DFT results

DFT-r2SCAN predicts that amorphous W70Pd18Co12 (remark: a learned potential made the glass; some cells are partly ordered) has a material density of 16.6 g cm⁻³.
DFT-r2SCAN gives Sc₃MgRh₄ (Im-3m, cubic) (spin-orbit: if heavy) a ρ(300 K) for 8 nm × 8 nm wire (r2SCAN, SOC-corrected where applicable) of 14.3 micro-ohm cm.
GLLB-SC predicts that SiSSe (Ima2, orthorhombic) has a calculated band gap E_g of 4.36 eV.
PBE0 predicts that Zr on Si's site next to interstitial Li in α-quartz SiO2 (P3221) (remark: the host may rearrange around Zr_Si–Li_i(-1); the host may rearrange around Li_i(-1)) has an E_b (Zr_Si⁰ + Liᵢ⁻ → (Zr_Si–Liᵢ)⁻, energy released on pairing) of 1.20 eV.
Measurements on La2S3 (γ, Th3P4-defect structure, I-43d) find an electronic permittivity of 7 and a refractive index of 2.8 (at 550 nm). r2SCAN and r2SCAN+rVV10 predicts that La₂S₃ (Pnma, orthorhombic) has an ε_∞ of 6.89, an ε_ionic of 11.6, an index of refraction (n) of 2.62, an optical anisotropy Δn of 0.041, an electronic zero-frequency reflectivity R(0) of 0.201 and an electronic polarisability of 19.7 Å³ per formula unit.
DFT-r2SCAN predicts that Ga₂AlPSe₃ (Cm, monoclinic) (in the unit cell of Ga₂AlAsSe₃) (remark: doubtful) has a hole effective mass m_h* harmonically averaged over directions of 0.888 m0.
r2SCAN+rVV10 shifted to the HSE06 gap predicts that ordered Ba₀.₅Ca₀.₅AgAs (P-3m1, trigonal) has a calculated absorption onset relative to the band gap of 0.03 eV, a lowest photon energy with direct absorption coefficient α_dir ≥ 10 μm⁻¹ of 1.78 eV, a direct contribution to the absorption coefficient at 589 nm of 22 per μm and an ideal PCE at 0.5 μm absorber thickness (direct transitions only) of 17.4 %.
In the lab, CuInSnSe4 (tetragonal) shows a density of 5.7 g/cm³ (experimental). r2SCAN+rVV10 gives CuInSnSe₄ (I-4, tetragonal) a shear modulus of 19.2 GPa, a modulus of elasticity of 48.9 GPa, a transverse contraction ratio of 0.28, a D_calc of 5.52 g cm⁻³, a bulk modulus B of 36.5 GPa and a universal anisotropic index of 1.0.
DFT-r2SCAN gives Sr₂Au₃Al (Fmmm, orthorhombic) a Drude plasma energy ħΩ_p of 4.26 eV, a Fermi velocity v_F (rms) of 5.62 ×10⁵ m/s, a figure of merit ρ_0λ of 17.7 ×10⁻¹⁶ Ω m², a lowest free-carrier plasma energy of 2.92 eV, a maximum plasma energy ħω_p of 4.88 eV and a ρλ product along the best axis of 14.1 ×10⁻¹⁶ Ω m².
DFT-r2SCAN predicts that NbTc/amorphous Al₂O₃ (remark: a learned potential made the glass) has a metal work function after separation from the dielectric of 3.914 eV and an unrelaxed W_ad of 2.706 J/m^2.
DFT-r2SCAN predicts that Zr₂PdZn₂ (P4/mbm, tetragonal) has a ⟨V_Bader⟩(Zr) of 15.5 Å^3, a ⟨V_Bader⟩(Pd) of 23.2 Å^3 and a ⟨V_Bader⟩(Zn) of 17.2 Å^3.
r2SCAN+SOC gives Ni₁₅CuAl₄ (P4/mmm, tetragonal) a total spin magnetisation (μ₀M_spin) of 0.30 T.
DFT-r2SCAN gives CsRb₂GeF₇ (P4/mbm, tetragonal) a hole effective mass along the c axis of 0.75 m0.
rev-vdW-DF2 gives AgAuS (Ima2) (P1 order with 50% unlike pairs) an E_form of -0.03 eV/atom.
DFT-r2SCAN gives Zr₁₀Ga₆C (P-31m, trigonal) an electric field gradient (EFG) V_zz at gallium nuclei of 5.69 ×10²¹ V/m², a Ga quadrupolar asymmetry parameter η_Q of 0.13, a Ga quadrupolar coupling constant C_Q (absolute value) of 23.5 MHz, a highest zero-field quadrupole resonance frequency of the Ga nuclei of 11.8 MHz, an electric field gradient (EFG) V_zz at carbon nuclei of -0.32 ×10²¹ V/m² and a C quadrupolar asymmetry parameter η_Q of 0.00.
Experimentally, HfGeO4 (I41/a) has a bulk modulus of 242 GPa. DFT-PBEsol gives HfGeO₄ (Cmmm, orthorhombic) a bulk modulus B_0 of 226 GPa.
MS-PBEl predicts that the (010) surface of IrCuB (Fdd2) (9.9 Å film) has a work function of 5.17 eV.
r2SCAN+rVV10 gives Pt(001) on LiYF4(112) (scheelite structure) (remark: this method failed a lab check: a work of adhesion's change between two substrates) a work of separation W_sep of 0.53 J/m^2, a work of adhesion (limited to the metal's work of cohesion) of 0.53 J/m^2 and a Young contact angle θ_Y of 142 deg.
r2SCAN+U gives olivine LiMgAsO₄ a D_calc of 3.75 g cm⁻³ and an energy above the lowest-energy combination of other phases of 3 meV per atom.
DFT-PBEsol gives As substituting for N (next to 3 Ca and 3 Zr) in Ca4Zr3TaN8 (R-3m) (1 in 16) an average DOS within approximately ±0.4 eV of the Fermi level of 0.140 states/eV per atom.
DFT-r2SCAN gives NaBa₃OsO₆ (R-3c, rhombohedral) an energy above the hull (EAH) of 0.0 meV per atom, a cohesive energy E_c of 5.31 eV/atom, a D_calc of 6.74 g cm⁻³ and a formation energy with SOC of -2.374 eV/atom.
r2SCAN+rVV10 predicts that CdI2-type SiS2 (P-3m1) has a m*_DOS (electrons) of 2.4 m0, a CB effective density of states at 300 K of 9.1e+19 cm^-3, an energy distance from the lowest conduction band to the next of 3.51 eV, an effective mass (holes) of 0.59 m0, a hole density-of-states effective mass of 4.0 m0 and a N_v at 300 K of 2e+20 cm^-3.
In experiments on BaO (phase not stated), the electron mass is 0.86 m_e (500 to 700 K, polaron, Hall mobility). r2SCAN+rVV10 gives rock-salt BaO (Fm-3m, cubic) a m_e* of 0.50 m0.
DFT-r2SCAN predicts that the (120) surface of Sc2TiO5 (P21/c) has a surface energy per unit area of 1.20 J/m^2.
DFT-r2SCAN predicts that Ti4ZnN2 (R-3m) (remark: the magnetic order is undecided) has a net magnetic moment μ of 0.08 μB/atom.
DFT-r2SCAN predicts that PaNiAg₄ (P2/m, monoclinic) (remark: the magnetic order is undecided) has a largest site-resolved magnetic moment of 0.43 μ_B, a magnetisation μ_0M of 0.01 T, an unsigned degree of spin polarisation at E_F of 4 % and a min(E_non-FM) − E_FM of 0.0 meV per magnetic atom.
DFT-r2SCAN predicts that the (101) surface of LaRhSi3 (I4mm) (ending in La over Si) has a work function of 1.97 eV.
DFT-r2SCAN predicts that a (001)-oriented 6H-SrIrO₃ surface (C2/c, monoclinic) (a half-occupied layer of Ir termination above O) has a mean in-plane tensile surface stress of -1.3 N/m.
DFT-r2SCAN gives SrAgF₆ (R-3m, rhombohedral) an absorptive part of the interband relative permittivity at 0.5 eV of 9.5, an absorptive part of the interband relative permittivity at 0.75 eV of 0.07, an absorptive part of the interband relative permittivity at 1 eV of 0.00, an absorptive part of the interband relative permittivity at 1.25 eV of 0.00, an absorptive part of the interband relative permittivity at 1.5 eV of 0.01 and an absorptive part of the interband relative permittivity at 2 eV of 0.63.
r2SCAN+rVV10 with HSE06 band edges gives HfS₂ (0001) (P-3m1) grown on PtS (110) (P4₂/mmc), fit 2 a valence band discontinuity ΔE_v (positive if higher in HfS₂) of -1.32 eV and a conduction band discontinuity ΔE_c (positive if higher in HfS₂) of -1.04 eV.
DFT-r2SCAN predicts that ordered Sr₃In₁.₅Al₀.₅ (P2₁/m, monoclinic) has a N(E_F) of 0.30 per eV per atom.
r2SCAN shifted to the HSE06 gap predicts that Cs₂Sb₂B₂O₇ (P-3m1, trigonal) has a lowest photon energy with direct absorption coefficient α_dir ≥ 1 μm⁻¹ of 4.43 eV, a calculated absorption onset relative to the band gap of 0.24 eV, a lowest photon energy with direct absorption coefficient α_dir ≥ 10 μm⁻¹ of 4.52 eV, a direct contribution to the absorption coefficient at 589 nm of 0.00 per μm and an ideal PCE at 0.5 μm absorber thickness (direct transitions only) of 0.0 %.